Calculated properties

CaAs2O6 (space group P-31m, no. 162) was studied in r2SCAN meta-GGA, where its electronic permittivity equals 3.35, its ionic permittivity equals 6.37, its refractive index equals 1.83, its birefringence equals 0.171, its reflectance below the gap equals 0.086 and its electronic polarisability equals 10.8 Å³ per formula unit. In experiments on it, the refractive index is 1.629 (at 589 nm, least principal value). Within HSE06 hybrid DFT, ZnMn3P4O14 (space group P2_1/c, no. 14) is found to have a sizes of the largest moments within atomic spheres (Mn) of 4.25 μB. Within r2SCAN meta-GGA, Ba4Bi3F17 (space group P1) is found to have an energy of formation of -3.45 eV per atom. In4Al3Sb7 (space group R3m) was studied in HSE06 hybrid DFT, where its volume equals 32.5 Å³ per atom. Within r2SCAN+rVV10, C14H12BBrF4O2 (space group P-1) is found to have a field gradient Vzz (B) of -0.094 ×10²¹ V/m², a field gradient's asymmetry (B) of 0.81, a quadrupole coupling size (B) of 0.093 MHz, a highest NQR line (B) of 0.051 MHz, a field gradient Vzz (Br) of -73.5 ×10²¹ V/m² and a field gradient's asymmetry (Br) of 0.52. NbRhSn (space group F-43m) was studied in r2SCAN meta-GGA, where its electrons per atom (filled shells, Nb 4d) equals 4.1, its band centre from the valence band top (filled shells, Nb 4d) equals -1.84 eV, its electrons per atom (filled shells, Rh 4d) equals 8.3, its band centre from the valence band top (filled shells, Rh 4d) equals -2.82 eV, its electrons per atom (filled shells, Sn 5s) equals 1.3 and its band centre from the valence band top (filled shells, Sn 5s) equals -7.56 eV. Within r2SCAN meta-GGA, the (102) surface of Ba2SrO3 (space group Fddd) (ending in half a plane of Ba2O2 over BaSrO2) is found to have an empty surface states below conduction bottom of 0.22 eV and a tensile surface stress averaged over directions of 0.8 N/m. Within r2SCAN meta-GGA, In6Au2Pd (space group Immm, no. 71) is found to have a bulk modulus of 78 GPa. Interstitial H in SrGeTeO6 (space group P312) was studied in r2SCAN with HSE06 band edges, where its zero phonon line (hole capture at charge -1) equals 4.00 eV, its relaxation energy (hole capture at charge -1) equals 1.23 eV, its mean phonon energy (hole capture at charge -1) equals 55 meV, its lower bound on the Huang Rhys factor (hole capture at charge -1) equals 22.2, its classical barrier to nonradiative capture (hole capture at charge -1) equals 1.56 eV and its emission peak if radiative (hole capture at charge -1) equals 2.77 eV. Within r2SCAN and r2SCAN+rVV10, Zn3In2Se6 (space group R3) (remark: signs depend on the cell's orientation) is found to have an electrons' part of the Pockels coefficient (r33) of -4.42 pm/V, an electrons' part of the Pockels coefficient (r13) of 1.25 pm/V, an electrons' part of the Pockels coefficient (r51) of 1.25 pm/V, an electrons' part of the Pockels coefficient (r11) of -0.46 pm/V, an electrons' part of the Pockels coefficient (r41) of 0.00 pm/V and an electrons' part of the Pockels coefficient (r22) of 0.03 pm/V. Fm-3m SrF2(110) on Fm-3m Na2Te(110) was studied in r2SCAN+rVV10 with HSE06 band edges, where its valence offset (film less substrate) equals -4.99 eV and its conduction offset (film less substrate) equals 1.36 eV. Sn7Fe8La21C12 (space group Fm-3m, no. 225) was studied in r2SCAN meta-GGA, where its shear modulus equals 40.6 GPa, its Young's modulus equals 100 GPa, its Poisson ratio equals 0.23, its density equals 6.35 g/cm³, its hydrostatic bulk modulus equals 62.9 GPa and its universal anisotropy index equals 0.07. Within r2SCAN+rVV10, DyAl3Cl12 (space group P3112) is found to have a hole mass (in the ab plane) of 30 m_e. La3MgN3 (space group P4/mmm) was studied in r2SCAN meta-GGA, where its resistivity times mean free path along worst axis equals 36.9 ×10⁻¹⁶ Ω m² and its spin polarisation of current equals -33 %. Within r2SCAN+rVV10, C2H4LiNaO5 (space group P-1, no. 2) is found to have a mean electron mass of 3.60 electron masses. Within r2SCAN meta-GGA, SnInPtCa (space group Amm2, no. 38) is found to have a unscreened plasma energy of free electrons of 4.23 eV, a least unscreened plasma energy over polarisations of 3.71 eV, a lowest plasmon of 12.38 eV, a plasmonic quality −ε1/ε2 at 633 nm of 0.04, a sunlight absorbed by an opaque piece of 43 % and a daylight through a 10 nm film of 26 %.